Simulation summary

At the strained cells' levels (r2SCAN, without spin-orbit coupling) level, Li2SnS3 (C2/c) shows a valence-band deformation potential of 1.5 eV.

According to strained cells' levels (r2SCAN, without spin-orbit coupling), Sb₂SeS₂ (#166) has a valence-band deformation potential of 6.1 eV.

At the strained cells' levels (r2SCAN, without spin-orbit coupling) level, Ag₃AuIn₂Ga₂Te₈ (#3) shows a valence-band deformation potential of 2.7 eV.

At the strained cells' levels (r2SCAN, without spin-orbit coupling) level, CuIn₅Te₈ (#119) (temperature: 600, bands: hse06, carriers: holes, doping: 19) shows a valence-band deformation potential of 1.7 eV.

At the strained cells' levels (r2SCAN, without spin-orbit coupling) level, Ba₃Al₂Sb₄ (#58) (temperature: 900, bands: hse06, carriers: holes, doping: 19) shows a valence-band deformation potential of 2.6 eV.

At the strained cells' levels (r2SCAN, without spin-orbit coupling) level, Y₃Au₃Sb₄ (#220) (temperature: 600, bands: hse06, carriers: holes, doping: 19) shows a valence-band deformation potential of 0.9 eV.